Task: estimate the r²SCAN+DMFT at 600 K with a fixed double counting, paramagnetic result for NiPt (space group Pmma) (double counting: fixed, bands: r2scan, kelvin: 600).
Answer: PM-state E_gap (DMFT) 0.0 eV, largest screened local moment along one axis from paramagnetic DMFT 0.30 μ_B and max. local √⟨m_z²⟩ (DMFT) 1.05 μ_B
Experimentally, Pt0.5Ni0.5 (alloy, disordered fcc, Fm-3m) has a band gap of 0 eV (a metal, no gap).